With r²SCAN, we obtain for BaIn2Mg2 (P4/mmm) a states at the Fermi level of 0.46 per eV per atom.
Calculations on FeNi4Rh4 (I4/mmm) with r²SCAN yield a states at the Fermi level of 1.00 per eV per atom.